| formula | symmetry | theory | result |
|---|---|---|---|
| Ag2 Be3 Te4 | P-4m2 | r2SCAN meta-GGA | conventional cell volume (Z = 1) 209.2 Å³; volume per atom 23.24 Å³ |
| SnWTe4 | P3m1 | rev-vdW-DF2 | unit cell volume (6 atoms) 171.0 Å³ |
| Li1 Pt1 Sc1 Si1 | F-43m | WC | cell volume V 233.9 Å³; number of formula units Z 4 |
| Nb2 Si2 Ta1 | P4/mbm | r2SCAN meta-GGA | volume of the unit cell (10 atoms) 157.7 Å³ |
| MnBeAs | P4/nmm | r²SCAN+rVV10 | volume of the conventional unit cell (6 atoms) 83.52 Å³ |
| InSb-IV | Cmcm | DFT (PBEsol) | unit cell volume 649.0 Å³; number of formula units Z 12 |
| Ge1 Si4 Sn1 | I-4m2 | PET-OMat-S (machine-learned potential) | unit cell volume (Z = 2) 278.1 Å³ |
| Cu4CdSi2S7 | C2 | r2SCAN meta-GGA | volume of the conventional unit cell (28 atoms) 513.9 Å³ |
| belloite (Cu(OH)Cl) | - | r2SCAN meta-GGA | unit cell volume 205.4 Å³; number of atoms in the cell 16 |
| At2 O6 S1 | C2/c | r²SCAN+rVV10 | unit cell volume (36 atoms) 600.8 Å³ |
| Ta3AlC2 MAX phase | - | HSE06 hybrid DFT | cell volume V 157.5 Å³; number of atoms in the cell 12; volume per atom 13.13 Å³ |
| Cu1 O6 Ta2 | Cmmm | r2SCAN meta-GGA | volume of the unit cell (36 atoms) 415.5 Å³ |
| LaAu4In2 | I4/mmm | N12 | conventional cell volume (14 atoms) 292.7 Å³; volume per atom 20.91 Å³ |
| SrZnGeS4 | I-4 | DFT (PBEsol) | conventional cell volume 324.1 Å³; number of formula units Z 2 |
| Au1 Hf2 V1 | P4/mmm | mBEEF | unit cell volume (4 atoms) 71.42 Å³ |
| NbSbO4 | C2/c | r2SCAN meta-GGA | unit cell volume 330.0 Å³; number of formula units Z 4 |
| Hg4 Se2 Te5 Zn3 | R3m | BEEF-vdW | unit cell volume (hexagonal axes, Z = 3) 1382 Å³ |
| ordered Si0.5Ge0.5 | Imm2 | GFN1-xTB (tight binding) | unit-cell volume (20 atoms) 462.7 Å³ |
| Ba1 Ge2 P2 | P4_2mc | r2SCAN meta-GGA | unit cell volume (20 atoms) 501.0 Å³ |
| Au4 Ba2 Cu1 Sb3 | P-4m2 | r2SCAN meta-GGA | unit cell volume 252.5 Å³; number of formula units Z 1 |
| B1 Er1 H6 | Pban | r²SCAN+rVV10 | volume of the conventional unit cell 133.8 Å³; number of formula units Z 2 |
| Cu1 Ge2 N1 Zr1 | P4/mmm | r2SCAN meta-GGA | cell volume 77.97 Å³; number of atoms in the cell 5; volume per atom 15.59 Å³ |
| IAtCl2 | P-1 | HSE06+D3(BJ) | cell volume V (Z = 2) 269.5 Å³ |
| HfGeF8 | P6222 | r²SCAN+rVV10 | unit cell volume (Z = 3) 411.3 Å³; volume per atom 13.71 Å³ |
| AgAuTe4 | P2/c | r2SCAN meta-GGA | unit cell volume (Z = 2) 353.6 Å³; volume per atom 29.47 Å³ |
| Al2 V1 Zr1 | P4/mmm | HSE06 hybrid DFT | volume of the unit cell 65.94 Å³; number of atoms in the cell 4 |
| Hf1 O8 Ti2 Zr1 | Pm | MACE-MPA-0+D3(BJ) (machine-learned potential) | volume of the unit cell (12 atoms) 130.4 Å³; volume per atom 10.86 Å³ |
| Y5Ru2Bi | I4/mcm | r2SCAN meta-GGA | unit-cell volume 825.9 Å³; number of atoms in the cell 32 |
| TiS2 | P-3m1 | DFT (PBE) | unit-cell volume (3 atoms) 66.60 Å³; volume per atom 22.20 Å³ |
| C1 Hf2 N1 Zr2 | Cmmm | optB88-vdW | volume of the conventional unit cell (Z = 2) 194.0 Å³ |
| Ge6 Si1 Ta1 Ti4 | P2 | BLYP | cell volume V (Z = 1) 208.0 Å³ |
| Cl3 Cu1 Rb1 | Pbcn | r2SCAN meta-GGA | cell volume V (Z = 4) 518.4 Å³; volume per atom 25.92 Å³ |